Computed values

Calculations on tetragonal AlPtSi (space group P4/nmm) with optB86b-vdW yield a cell volume V (6 atoms) of 99.46 Å³ and a volume per atom of 16.58 Å³.
Calculations on hexagonal VAs (space group P63/mmc) with LDA yield a cell volume V of 57.22 Å³ and a number of formula units Z of 2.
Calculations on hexagonal AlPd3SnNi (space group P-6m2) with PBEsol yield a cell volume V of 88.54 Å³ and a number of formula units Z of 1.
Calculations on triclinic C13H22O5 (space group P-1) with r2SCAN+rVV10 yield a cell volume V of 618.4 Å³ and a number of atoms in the cell of 80.
Calculations on triclinic Hf15NiO32 (space group P1) with r2SCAN yield a cell volume V (48 atoms) of 547.7 Å³.
With r2SCAN+D4, we obtain for Si2Te (space group Cmcm) a cell volume V of 312.5 Å³, a number of formula units Z of 4 and a volume per atom of 26.04 Å³.
Calculations on rhombohedral Zn2Co15Lu2 (space group R-3m) with r2SCAN yield a cell volume V (hexagonal axes) of 717.6 Å³, a number of formula units Z of 3 and a volume per atom of 12.59 Å³.
With r2SCAN, we obtain for Cr3SiTe3 (space group R-3m) a cell volume V (hexagonal axes, Z = 3) of 458.0 Å³.
Calculations on hexagonal Mo2Ti3Si3C (space group P63/mcm) with r2SCAN yield a cell volume V of 243.7 Å³, a number of formula units Z of 2 and a volume per atom of 13.54 Å³.
With PET-OMat-S (machine-learned potential), we obtain for cubic Pb3Ga (space group Fm-3m) a cell volume V of 472.9 Å³ and a number of formula units Z of 4.
With PBEsol, we obtain for Na4Mg2SeS3 (space group Fmm2) a cell volume V of 1012 Å³ and a number of atoms in the cell of 40.
With r2SCAN, we obtain for orthorhombic Co2Tb3Ge3 (space group Cmcm) a cell volume V of 613.8 Å³, a number of atoms in the cell of 32 and a volume per atom of 19.18 Å³.
With PBEsol, we obtain for InAlTe2 (space group I-42d) a cell volume V of 508.1 Å³ and a number of formula units Z of 4.
With r2SCAN, we obtain for tetragonal AgIr3V2 (space group P4/mmm) a cell volume V of 87.11 Å³, a number of atoms in the cell of 6 and a volume per atom of 14.52 Å³.
Calculations on tetragonal PdLaGe2Si (space group I4mm) with LDA yield a cell volume V (Z = 2) of 186.8 Å³.
With OFR2, we obtain for Na2TeCl4Br2 (space group I4/mmm) a cell volume V of 502.4 Å³ and a number of atoms in the cell of 18.
With HSE06, we obtain for monoclinic AuTa5 (space group C2/m) a cell volume V of 214.6 Å³, a number of formula units Z of 2 and a volume per atom of 17.88 Å³.
With PET-OMat-S+D3(BJ) (machine-learned potential), we obtain for trigonal Nb2TiBaO8 (space group P-3m1) a cell volume V (12 atoms) of 207.3 Å³.
With LDA, we obtain for rhombohedral In5NAs4 (space group R3m) a cell volume V (hexagonal axes, Z = 3) of 756.7 Å³.
Calculations on hexagonal SrAs (space group P-62m) with r2SCAN+rVV10 yield a cell volume V (Z = 6) of 366.2 Å³.
With PET-OMat-S (machine-learned potential), we obtain for cubic InNa (space group Fd-3m) a cell volume V (16 atoms) of 420.2 Å³.
With vdW-DF-C09, we obtain for cubic PbCsCl3 a cell volume V of 176.9 Å³, a number of atoms in the cell of 5 and a volume per atom of 35.39 Å³.
Calculations on Heusler SnPd2Zr with r2SCAN yield a cell volume V (16 atoms) of 286.6 Å³ and a volume per atom of 17.91 Å³.
Calculations on InAlB2P4 (space group Pmm2) with PET-OMat-S (machine-learned potential) yield a cell volume V of 135.9 Å³, a number of formula units Z of 1 and a volume per atom of 16.99 Å³.